DFT results

Formula & Symmetry & Functional & Remark & Result \\
\hline
Ca4SnTe5 & C2/m, monoclinic & r2SCAN & - & cell volume 653.6 Å³; number of atoms in the cell 20; volume per atom 32.68 Å³ \\
Sn2CdSe3 & P-3m1, trigonal & PBE & - & cell volume (6 atoms) 159.1 Å³; volume per atom 26.52 Å³ \\
TlMgSbBr6 & P312, trigonal & PBEsol & - & cell volume 305.2 Å³; number of atoms in the cell 9 \\
Zr2Co & I4/mcm, tetragonal & HSE06 & - & cell volume (12 atoms) 219.4 Å³; volume per atom 18.28 Å³ \\
Y3CuO & P4/mbm, tetragonal & PBEsol & - & cell volume (10 atoms) 197.1 Å³ \\
SnSi3 & P3m1 & HISS+SOC & - & cell volume (12 atoms) 277.5 Å³ \\
KAu3TiSe4 & P-43m, cubic & r²SCAN+rVV10 & - & cell volume (Z = 1) 245.3 Å³ \\
HfTi3Mo2Pt2 & I4mm & PET-OMat-S (machine-learned potential) & - & cell volume 262.4 Å³; number of formula units Z 2 \\
Fe2Co4NiBe & P4/mmm & r2SCAN & - & cell volume (Z = 1) 84.96 Å³; volume per atom 10.62 Å³ \\
TaPt2Ni & I-4m2, tetragonal & r²SCAN+SOC & - & cell volume 116.0 Å³; number of formula units Z 2; volume per atom 14.51 Å³ \\
BaAgBi & P63/mmc & PBEsol & - & cell volume 191.5 Å³; number of formula units Z 2 \\
Hf2TiRu & P4/mmm, tetragonal & PBEsol & - & cell volume (Z = 1) 71.25 Å³ \\
Y5InN6 & P2/m, monoclinic & HSE06 & - & cell volume (Z = 1) 170.4 Å³ \\
InGaAlSb3 & Imm2, orthorhombic & PBE & - & cell volume 386.4 Å³; number of formula units Z 2 \\
antifluorite potassium oxide & Fm-3m, cubic & HSE06 & - & cell volume 263.1 Å³; number of atoms in the cell 12 \\
MnAu2Sn3 & P3m1, trigonal & r2SCAN & - & cell volume 149.2 Å³; number of formula units Z 1 \\
GeSnO2 & P4mm & r²SCAN+rVV10 & - & cell volume 61.40 Å³; number of formula units Z 1 \\
HfSnS2Se2 & P3m1, trigonal & PET-OMat-S+D3(BJ) (machine-learned potential) & - & cell volume (Z = 1) 142.0 Å³ \\
Li2YScO4 & P2/c, monoclinic & r2SCAN & - & cell volume 179.2 Å³; number of atoms in the cell 16 \\
KFeHf2O6 & Amm2, orthorhombic & PET-OMat-S (machine-learned potential) & not the ground state & cell volume (20 atoms) 280.5 Å³ \\
CaY2In9 & P4/mmm, tetragonal & r2SCAN & - & cell volume 298.2 Å³; number of formula units Z 1 \\
YPdRuO5 & Pnnm & r2SCAN & - & cell volume (Z = 4) 384.0 Å³ \\
Co4NiAl3 & R3m, rhombohedral & r2SCAN & doubtful & cell volume (hexagonal axes) 289.7 Å³; number of formula units Z 3 \\
La10Ge3Sb3 & P-62m, hexagonal & r2SCAN & - & cell volume 512.6 Å³; number of atoms in the cell 16; volume per atom 32.04 Å³ \\
Cd5S3Se2 & R-3m, rhombohedral & MACE-MPA-0 (machine-learned potential) & - & cell volume (hexagonal axes) 659.2 Å³; number of formula units Z 3; volume per atom 21.97 Å³ \\
Fe2RuCo3Ga6 & C2/m & PBEsol & - & cell volume (24 atoms) 284.4 Å³ \\
HfTi3Si4 & Pmmm, orthorhombic & SevenNet-l3i5 (machine-learned potential) & - & cell volume (8 atoms) 123.3 Å³; volume per atom 15.41 Å³ \\
CuAu-ordered Ga2SbAs & - & RPBE & - & cell volume 111.0 Å³; number of atoms in the cell 4 \\
Na2SnO3 & C2/m & r2SCAN & - & cell volume 288.2 Å³; number of atoms in the cell 24 \\
YSn2S3Cl & Cm, monoclinic & r²SCAN+rVV10 & - & cell volume (Z = 2) 374.1 Å³ \\
copper cadmium tin selenide (Cu2CdSnSe4) & Pmm2, orthorhombic & PBEsol & - & cell volume (8 atoms) 193.6 Å³ \\
Al3B5N8 & Pmm2, orthorhombic & rev-vdW-DF2 & - & cell volume (Z = 1) 171.7 Å³ \\